Simulation summary

Sn3Ge5 [P-43m] by DFT-LDA => conventional cell volume 207.0 Å³, number of atoms in the cell 8
monoclinic SnGeSiO6 [P2, No. 3] by MACE-MPA-0 (machine-learned potential) => conventional cell volume (9 atoms) 158.4 Å³, volume per atom 17.61 Å³
β′-AgZn [Pm-3m, No. 221] by GGA-PBEsol => conventional cell volume (2 atoms) 30.28 Å³, volume per atom 15.14 Å³
orthorhombic Na7(HPO4)2(PO4) [Pmn21, No. 31] by r²SCAN => conventional cell volume 626.4 Å³, number of atoms in the cell 48, volume per atom 13.05 Å³
orthorhombic Ca3Ni2Si3 [Cmcm, No. 63] by r²SCAN => conventional cell volume 619.8 Å³, number of atoms in the cell 32, volume per atom 19.37 Å³
rhombohedral ordered Sn0.3Si0.7 [R3m, No. 160] by GGA-PBEsol => conventional cell volume (hexagonal axes) 721.3 Å³, number of atoms in the cell 30, volume per atom 24.04 Å³
cubic Sr4Bi3 [I-43d, No. 220] by GGA-PBE => conventional cell volume (28 atoms) 1064 Å³
orthorhombic YMoN3 [Pmc21, No. 26] by r2SCAN+D3(BJ) => conventional cell volume 128.5 Å³, number of formula units Z 2
orthorhombic Pt4ZnCuAl2 [Cmmm, No. 65] by N12 => conventional cell volume (16 atoms) 222.0 Å³
orthorhombic TaWMoSi6 [Fmm2, No. 42] by PET-MAD-S 1.6 (machine-learned potential) => conventional cell volume (Z = 4) 490.4 Å³, volume per atom 13.62 Å³
rhombohedral InZn3GaSe6 [R3m, No. 160] by DFT-LDA => conventional cell volume (hexagonal axes) 759.6 Å³, number of atoms in the cell 33
trigonal Hf2SnVSe8 [P3m1, No. 156] by r2SCAN+rVV10 => conventional cell volume 292.2 Å³, number of formula units Z 1
triclinic Tl2AgAuS2 [P-1, No. 2] by optB86b-vdW => conventional cell volume 153.6 Å³, number of atoms in the cell 6
tetragonal Ni2RhAl4 [I4/mmm, No. 139] by r²SCAN => conventional cell volume (Z = 2) 191.1 Å³
orthorhombic GeTiO4 [Cmmm, No. 65] by DFT-LDA => conventional cell volume (Z = 2) 117.8 Å³, volume per atom 9.816 Å³
tetragonal Pb3Ti2SiO9 [P4/mmm, No. 123] by MACE-MPA-0 (machine-learned potential) => conventional cell volume (15 atoms) 179.9 Å³, volume per atom 12.00 Å³